DFT results

| Formula | Symmetry | Functional | Cell volume V [Å³] | Number of atoms in the cell |
|---|---|---|---|---|
| Ca2CoTeO6 | P21/c | r2SCAN | 234.8 | 20 |